Computed values

Crystal	Space group	Theory	Result
MgMnO2	Fd-3m, #227	r²SCAN+U	EFG tensor eigenvalue Vzz for Mg -0.36 ×10²¹ V/m²; asymmetry parameter η of the Mg EFG tensor 0.11; Mg NQCC (absolute value) 1.75 MHz; highest pure quadrupole resonance frequency of magnesium 0.524 MHz; EFG tensor eigenvalue Vzz for Mn 0.95 ×10²¹ V/m²; asymmetry parameter η of the Mn EFG tensor 0.04
BaCd3O4	Cmmm, #65	PBEsol	heat of formation -1.36 eV per atom